When Sb3 Sc2 Zr3 (P6₃/mcm) is calculated with DFT-r2SCAN, the mean Bader atomic volume of scandium is 12.1 Å^3, the mean Bader atomic volume of zirconium is 19.6 Å^3 and the mean Bader atomic volume of antimony is 31.8 Å^3.

We ran r2SCAN+U on O13 V7 (P1) and found that its mean Bader atomic volume of vanadium is 7.2 Å^3 and its mean Bader atomic volume of oxygen is 11.6 Å^3.

When CrAuSn4 (P4/mcc) is calculated with DFT-r2SCAN, the mean Bader atomic volume of chromium is 13.8 Å^3, the mean Bader atomic volume of gold is 23.7 Å^3 and the mean Bader atomic volume of tin is 24.5 Å^3.

When Cl11 Fr1 Sn5 (C2/m) is calculated with r2SCAN+rVV10, the mean Bader atomic volume of francium is 43.0 Å^3, the mean Bader atomic volume of tin is 22.9 Å^3 and the mean Bader atomic volume of chlorine is 30.9 Å^3.

We ran DFT-r2SCAN on Mg3 Pd1 Rh1 (Cmcm) and found that its mean Bader atomic volume of magnesium is 6.5 Å^3, its mean Bader atomic volume of rhodium is 32.6 Å^3 and its mean Bader atomic volume of palladium is 30.0 Å^3.

When As2 Ba1 Cu2 La1 (P3̄m1) is calculated with DFT-r2SCAN, the mean Bader atomic volume of barium is 27.3 Å^3, the mean Bader atomic volume of lanthanum is 22.3 Å^3, the mean Bader atomic volume of copper is 17.6 Å^3 and the mean Bader atomic volume of arsenic is 27.3 Å^3.

When BaIn2Sn4 (Cmmm) is calculated with DFT-r2SCAN, the mean Bader atomic volume of barium is 31.5 Å^3, the mean Bader atomic volume of indium is 29.6 Å^3 and the mean Bader atomic volume of tin is 31.3 Å^3.

We ran r2SCAN+rVV10 on Bi3 S1 Se3 (P2₁/m) and found that its mean Bader atomic volume of bismuth is 24.9 Å^3, its mean Bader atomic volume of selenium is 32.7 Å^3 and its mean Bader atomic volume of sulfur is 25.5 Å^3.

When CoIr6Ga5 (Immm) is calculated with DFT-r2SCAN, the mean Bader atomic volume of cobalt is 9.7 Å^3, the mean Bader atomic volume of iridium is 17.7 Å^3 and the mean Bader atomic volume of gallium is 9.6 Å^3.

We ran DFT-r2SCAN on Ni7In3 (C2/m) and found that its mean Bader atomic volume of nickel is 12.4 Å^3 and its mean Bader atomic volume of indium is 14.8 Å^3.

We ran DFT-r2SCAN on Nb6WRh (Pm-3) and found that its mean Bader atomic volume of niobium is 15.8 Å^3, its mean Bader atomic volume of tungsten is 22.3 Å^3 and its mean Bader atomic volume of rhodium is 21.8 Å^3.

We ran DFT-r2SCAN on Ba3Mg4Pd4 (Immm) and found that its mean Bader atomic volume of barium is 27.2 Å^3, its mean Bader atomic volume of magnesium is 9.7 Å^3 and its mean Bader atomic volume of palladium is 39.7 Å^3.

We ran r2SCAN+rVV10 on Br6 Nb1 Rb2 (I4/mmm) and found that its mean Bader atomic volume of rubidium is 28.7 Å^3, its mean Bader atomic volume of niobium is 13.2 Å^3 and its mean Bader atomic volume of bromine is 36.5 Å^3.

When Ca1 Hf15 O31 (P1) is calculated with DFT-r2SCAN, the mean Bader atomic volume of calcium is 11.6 Å^3, the mean Bader atomic volume of hafnium is 10.0 Å^3 and the mean Bader atomic volume of oxygen is 12.8 Å^3.

When Cu3SF2 (Imm2) is calculated with DFT-r2SCAN, the mean Bader atomic volume of copper is 11.6 Å^3, the mean Bader atomic volume of sulfur is 17.4 Å^3 and the mean Bader atomic volume of fluorine is 11.6 Å^3.

We ran DFT-r2SCAN on P4 Th3 Y1 (Pm3̄m) and found that its mean Bader atomic volume of yttrium is 15.9 Å^3, its mean Bader atomic volume of thorium is 22.5 Å^3 and its mean Bader atomic volume of phosphorus is 28.7 Å^3.

When Na6Cd7S10 (Cm) is calculated with DFT-r2SCAN, the mean Bader atomic volume of sodium is 9.8 Å^3, the mean Bader atomic volume of cadmium is 20.6 Å^3 and the mean Bader atomic volume of sulfur is 33.9 Å^3.

When YbS2 (P-1) is calculated with DFT-r2SCAN, the mean Bader atomic volume of ytterbium is 15.1 Å^3 and the mean Bader atomic volume of sulfur is 24.3 Å^3.

We ran DFT-r2SCAN on tetragonal Cr₂B and found that its mean Bader atomic volume of chromium is 9.5 Å^3 and its mean Bader atomic volume of boron is 8.7 Å^3.

We ran r2SCAN+rVV10 on C14H18Cl2N2S2 (P21/c) and found that its mean Bader atomic volume of carbon is 10.0 Å^3, its mean Bader atomic volume of hydrogen is 5.4 Å^3, its mean Bader atomic volume of nitrogen is 14.0 Å^3, its mean Bader atomic volume of sulfur is 25.5 Å^3 and its mean Bader atomic volume of chlorine is 36.7 Å^3.

We ran DFT-r2SCAN on Cr1 Rh6 Sc1 (P4/mmm) and found that its mean Bader atomic volume of scandium is 9.1 Å^3, its mean Bader atomic volume of chromium is 9.7 Å^3 and its mean Bader atomic volume of rhodium is 15.8 Å^3.

We ran DFT-r2SCAN on Al1 W3 (Cmmm) and found that its mean Bader atomic volume of tungsten is 17.8 Å^3 and its mean Bader atomic volume of aluminum is 8.8 Å^3.

We ran DFT-r2SCAN on Fe3 V5 (P4/mmm) and found that its mean Bader atomic volume of vanadium is 11.5 Å^3 and its mean Bader atomic volume of iron is 14.9 Å^3.

We ran DFT-r2SCAN on Hf3 In1 Ti2 (Cmmm) and found that its mean Bader atomic volume of hafnium is 21.7 Å^3, its mean Bader atomic volume of titanium is 15.7 Å^3 and its mean Bader atomic volume of indium is 27.4 Å^3.